When BaCu3O4 (space group Cmmm) is calculated with harmonic phonons (r2SCAN, with PBEsol+U's Born charges), the ZPVE (r²SCAN) is 52.8 meV atom⁻¹, the maximum phonon energy ħω_max (r²SCAN) is 614 1/cm, the min. cell-doubling phonon freq. (r2SCAN, imaginary as negative) is 32 1/cm, the ω_upper/ω_lower of the lowest phonon gap (r2SCAN, 1 if none) is 1.11 and the r2SCAN harmonic volumetric specific heat at 298 K is 2.301 MJ/(m³·K).